Computed values

Formula & Symmetry & Method & Result \\
\hline
Y2STe2 & Amm2 & DFT-r2SCAN & unit-cell volume 340.2 Å³; number of atoms in the cell 10 \\
cubic perovskite barium tin oxide & - & rigid-ion Morse (force field) & unit-cell volume 70.20 Å³; number of formula units Z 1 \\
Fe4Co3Pt & I4/mmm & DFT-PBEsol & unit-cell volume 186.1 Å³; number of formula units Z 2 \\
CeOsGe & P4/nmm & DFT-r2SCAN & unit-cell volume (Z = 2) 126.4 Å³; volume per atom 21.07 Å³ \\
Ir2Rh2Cu & Cm & SG4 & unit-cell volume 133.6 Å³; number of formula units Z 2 \\
Hg5SSe4 & R3m & PET-OMAD-S (machine-learned potential) & unit-cell volume (hexagonal axes, 30 atoms) 843.2 Å³ \\
Rb2K2ZnP2 & R-3m & DFT (LDA) & unit-cell volume (hexagonal axes, 21 atoms) 697.4 Å³; volume per atom 33.21 Å³ \\
CdHg3Te4 & Pmm2 & SCAN & unit-cell volume 274.5 Å³; number of formula units Z 1 \\